Calculated properties

KLa3O2N2 [Cm]
functional: r2SCAN+rVV10
ρ_calc: 5.81 g/cm³
cohesive energy (E_coh): 5.86 eV/atom

Be₇Os₂LiSi₂ [R3m]
functional: r2SCAN
ρ_calc: 7.59 g/cm³
energy relative to competing phases: 127 meV per atom
cohesive energy (E_coh): 4.70 eV/atom
DOS at E_F: 0.25 per eV per atom

NaTlPb2 [P4/mmm]
functional: r2SCAN
ρ_calc: 9.23 g/cm³
energy relative to competing phases: 16 meV per atom
cohesive energy (E_coh): 2.33 eV/atom
DOS at E_F: 0.55 per eV per atom

CoK₂F₆ [Fm-3m]
functional: r2SCAN+U
ρ_calc: 3.18 g/cm³
energy relative to competing phases: -98 meV per atom

Bi₄CdMg₅ [R3m]
functional: r2SCAN
cell volume per atom: 29.1 Å³/atom

Ir₂CrMnO₅F₃ [Pca2₁]
functional: r2SCAN+U
ρ_calc: 7.90 g/cm³
energy relative to competing phases: 66 meV per atom
DOS at E_F: 0.27 per eV per atom

BaNaP [P4/nmm]
functional: r2SCAN+rVV10
computed Kane parameter E_p for the transition across the lowest direct bandgap: 1.63 eV

FePSe [P2₁/c]
functional: HSE06
computed smallest direct gap: 2.16 eV

HfSiS [P4/nmm]
functional: PBE
net magnetic moment μ: 0.00 μB per atom

AcTeF [P4/nmm]
functional: r2SCAN+rVV10
net magnetic moment μ: 0.00 μB per atom

Co₂NaS₂ [P-3m1], double counting: fixed, kelvin: 600
functional: PBEsol+DMFT at 600 K with a fixed double counting, paramagnetic
computed paramagnetic-phase band gap from dynamical mean-field theory: 0.0 eV
m*/m_band (DMFT): 2.8
linear specific-heat coefficient γ (DMFT, per f.u.): 28.9 mJ/(mol K²)
largest long-lived local moment along one axis in paramagnetic DMFT: 1.1 μ_B
maximum root-mean-square z component of the instantaneous local moment in DMFT: 1.77 μ_B

ZnCuKTe₂ [I-4m2]
functional: r2SCAN
formation enthalpy: -0.63 eV/atom